Calculated properties

Ra2ScRh3 [Immm]
functional: r2SCAN meta-GGA
enthalpy of formation: -0.27 eV per atom

zinc-blende BeSe [F-43m, #216], +1.5% [111] uniaxial strain, lateral dimensions fixed
functional: GFN1-xTB (tight binding)
E_strain: 2.399 meV per atom
uniaxial stress σ (positive in tension): 2.969 GPa

half-Heusler MgNiSb [F-43m], wavelength: 555, thickness: 10
functional: PBEsol, for the best-conducting or the mean polarisation
remark: above a zero of ε1 at 1.64 eV that is too damped to count
first plasmon energy E_p (best-conducting or mean polarisation): 15.17 eV

BaRhH2 [Cmcm, #63]
functional: r2SCAN+rVV10
net transport spin polarization along the majority-spin direction: -17 %
rms Fermi velocity: 5.21 10⁵ m/s
minimum plasma frequency over all directions: 0.77 eV
electron mean free path–resistivity product λρ_0: 35.4 10⁻¹⁶ Ω m²
resistivity × electron MFP, best axis: 13.6 10⁻¹⁶ Ω m²
resistivity × electron MFP, worst axis: 272.3 10⁻¹⁶ Ω m²

β-cristobalite SiO2 [I-42d], +1% uniaxial strain along [001]
functional: DFT (PBEsol)
m_h* (harmonic average over directions): 3.163 m0
E_strain: 0.450 meV per atom
uniaxial stress σ (positive in tension): 0.772 GPa

ThMn2Si2 [I4/mmm, #139]
functional: r2SCAN meta-GGA
density: 7.49 g cm⁻³
crystal binding energy relative to isolated atoms: 4.98 eV per atom
total DOS at the Fermi energy: 0.36 per eV per atom

NiZnSb [F-43m], (111) surface
functional: PET-MAD (on structures that it relaxed, not DFT)
energy barrier for dissociating gaseous NH3 on the surface from a machine learning force field (MLFF), with structures optimised by the same model: 0.40 eV
NH3 dissociation barrier from the adsorbed state, with energies and relaxed structures from a machine-learned interatomic potential: 1.22 eV

hexagonal TiB2, at 3 GPa
functional: r2SCAN meta-GGA
calculated E_gap: 0.00 eV
observed: TiB2 (P6/mmm) at ambient pressure: band gap 0 eV (a metal, no gap)

SbBr3 [P212121]
functional: r2SCAN+D3
conduction-band density of states effective mass: 1.347 m0
effective electron mass m_n* in the direction of lowest mass: 0.527 m0
electron effective mass in the heaviest direction: 2.025 m0
CB to CB+1 separation ΔE at the CBM k-point: 0.00 eV
density of states effective mass of holes m_dh: 7.197 m0
hole effective mass in the lightest direction: 1.908 m0

B2AsSb [R3m, #160], at 8 GPa
functional: DFT (PBEsol)
electron effective mass m*: 0.30 m0

MgGeTi2O6 [R3, #146]
functional: DFT (PBE)
maximum phonon frequency at Γ (simulation cell): 675.6 cm-1
Poisson's ratio (Hill): 0.376
speed of sound (longitudinal, polycrystalline): 6.769 km/s
polycrystalline shear wave velocity: 3.015 km/s
Debye characteristic temperature from elastic data: 451.7 K

SnGeTe2 [R3m]
functional: r2SCAN+rVV10
density: 6.28 g cm⁻³
E_compound − E_competing phases: 28 meV per atom
crystal binding energy relative to isolated atoms: 3.28 eV per atom

M′-NdTaO4
functional: r2SCAN, of the electrons alone, at long wavelengths
refractive index: 2.078
optical birefringence: 0.112

Na2HgO2 [I4/mmm, #139], under biaxial strain of -4.5% in the (001) plane, other dimensions fixed
functional: DFT (PBEsol)
remark: doubtful
m_h* (harmonic average over directions): 1.777 m0

Al2PN [R3m, #160]
functional: DFT (PBEsol)
density: 2.743 g cm⁻³
mean distance to the closest neighbouring atom: 2.049 Å
cell length a: 3.452 Å
lattice constant c: 34.84 Å
average distance from the N site to its 4 nearest neighbors: 2.020 Å

Pb2ZrTiO6 [P4mm, #99]
functional: mBJ
calculated lowest direct band-gap energy E_dir: 2.816 eV